{"compound": "V3W(110) surface", "space_group": "Fm-3m", "system": "slab thickness = 6.4 Å", "method": "HSE06", "remark": "doubtful: it includes the strain energy of another functional's geometry", "γ_surf [J/m^2]": 3.01}
{"compound": "Zn2GeSiN4", "space_group": "P21", "system": "T = 300 K", "method": "r2SCAN", "median phonon mean free path for heat conduction [nm]": 540, "median group velocity of heat-carrying phonons [km/s]": 4.2, "median relaxation time τ of the heat carriers [ps]": 98}
{"compound": "BiSb", "space_group": "R-3m", "method": "r2SCAN+rVV10", "distance between the nearest bismuth and antimony atoms [Å]": 2.99}
{"compound": "V2Co3Ni", "space_group": "Cmmm", "system": "at a pressure of 5 GPa", "method": "r2SCAN", "electronic density of states near the Fermi level (within about 0.2 eV) [states/eV per atom]": 1.103}
{"compound": "Sr6YRh(BO3)6", "space_group": "R-3", "system": "electrons", "method": "r2SCAN + spin-orbit coupling", "remark": "The electrons are so heavy that they may hop rather than move in bands, which the calculation assumes", "thermopower at 900 K for a doping level of 1e+18 cm⁻³ [μV/K]": -790, "thermopower at 900 K for a doping level of 1e+19 cm⁻³ [μV/K]": -591, "thermopower at 900 K for a doping level of 1e+20 cm⁻³ [μV/K]": -392, "thermopower at 900 K for a doping level of 1e+21 cm⁻³ [μV/K]": -186}
{"compound": "IrAlSi", "space_group": "Amm2", "method": "r2SCAN", "lightness in the CIE L*a*b* color space": 72, "redness (a*)": 1, "color parameter b*": 2, "CIELAB chroma C*": 3}
{"compound": "Mn3O4", "space_group": "I41/amd", "method": "HSE06", "largest site-resolved magnetic moment [μ_B]": 4.05, "magnetization [T]": 0.00, "energy advantage of parallel spin alignment over the best alternative arrangement [meV per magnetic atom]": -63, "observed": "ordered moment 3.64 μB (hausmannite, for Mn, 4.7 K, octahedral B site), saturation magnetisation 0.274 T (body-centred tetragonal, 0 K)"}
{"compound": "hexagonal Ti5Si3(10-11) with a tetragonal Nb3B2(100) overlayer", "method": "r2SCAN+rVV10", "work of separation [J/m^2]": 4.38, "shortest interatomic distance across the interface [Å]": 2.09, "contact potential difference V_CPD [eV]": 0.354}
{"compound": "CrNi12Al3", "space_group": "P4/mmm", "method": "r2SCAN", "shear modulus μ [GPa]": 103, "Young modulus [GPa]": 263, "Poisson ratio": 0.28, "crystallographic density D_x [g/cm3]": 7.95, "bulk modulus [GPa]": 201, "A_U": 1.1}
{"compound": "RbNaSeO3", "space_group": "P-3m1", "method": "r2SCAN shifted to the HSE06 gap", "direct absorption onset at α = 1 μm⁻¹ [eV]": 5.83, "calculated absorption threshold measured from the band-gap energy [eV]": 0.26, "direct absorption onset at α = 10 μm⁻¹ [eV]": 5.90, "direct optical absorption coefficient α at λ = 589 nm [per μm]": 0.00, "limiting efficiency of a 0.5-micrometre-thick solar cell based on the direct absorption spectrum [%]": 0.0}
{"compound": "phenacite-type Ge3N4", "system": "electrons in the conduction band", "method": "HSE06 + spin-orbit coupling", "thermopower at 600 K for a doping level of 1e+18 cm⁻³ [μV/K]": -416, "thermopower at 600 K for a doping level of 1e+19 cm⁻³ [μV/K]": -225, "thermopower at 600 K for a doping level of 1e+20 cm⁻³ [μV/K]": -77}
{"compound": "Mg2Ag5In", "space_group": "Pbam", "method": "r2SCAN", "ε″ (interband, 0.5 eV)": 69, "ε″ (interband, 0.75 eV)": 38, "ε″ (interband, 1 eV)": 18, "ε″ (interband, 1.25 eV)": 12, "ε″ (interband, 1.5 eV)": 13, "ε″ (interband, 2 eV)": 14}
{"compound": "Y3In3HfSe8", "space_group": "R-3m", "method": "HSE06 + spin-orbit coupling", "Seebeck coefficient at zero doping and 300 K with 1/τ(E) ∝ DOS(E) [μV/K]": 939, "Seebeck coefficient at zero doping and 600 K with 1/τ(E) ∝ DOS(E) [μV/K]": 499, "Seebeck coefficient at zero doping and 900 K with 1/τ(E) ∝ DOS(E) [μV/K]": 349}
{"compound": "Sc4GaC2Sb(11-20) surface", "space_group": "P-6m2", "system": "slab thickness = 6.6 Å", "method": "LDA", "electronic density of states near the Fermi level (within about 0.2 eV) [states/eV per atom]": 0.281}
{"compound": "NbS", "space_group": "P-6m2", "method": "LDA", "lowest ω_opt(Γ) (< 0 if imaginary) [cm-1]": 369.3}
{"compound": "Hf6Zn6O", "space_group": "Fd-3m", "method": "r2SCAN", "mean atoms-in-molecules (AIM) charge on Hf [e]": 0.94, "mean atoms-in-molecules (AIM) charge on Zn [e]": -0.69, "mean atoms-in-molecules (AIM) charge on O [e]": -1.49}
{"compound": "Co4Zn5", "space_group": "I4/mmm", "method": "r2SCAN + spin-orbit coupling", "spin-only magnetisation [T]": 0.66}
{"compound": "HgZn2CdSSe3", "space_group": "Cm", "system": "(001)-plane biaxial strain: +1.5%, cell clamped out of plane", "method": "r2SCANh", "calculated direct band gap [eV]": 1.257}
{"compound": "Na3FeSe3", "space_group": "P21/c", "method": "r2SCAN", "calculated smallest direct band-gap energy E_g,dir [eV]": 1.45}
{"compound": "ZnCl2", "space_group": "I-42d", "method": "MS-B86bl", "remark": "doubtful: it relaxed to a cell whose proportions differ from the given one's by over 8%", "calculated band gap E_g [eV]": 4.74}
{"compound": "C28H20N2O2S2", "space_group": "P21/c", "method": "rVV10", "calculated direct band gap [eV]": 1.278}
{"compound": "Ti2Cr4Si5", "space_group": "Ibam", "method": "r2SCAN", "bulk modulus B [GPa]": 160}
{"compound": "ZrMo2N4(42-1) surface", "space_group": "Cc", "method": "r2SCAN", "remark": "may be polar", "γ_surf [J/m^2]": 2.52}
{"compound": "RbLiO2", "space_group": "C2/m", "method": "r2SCAN", "ΔH_f [eV per atom]": -1.36}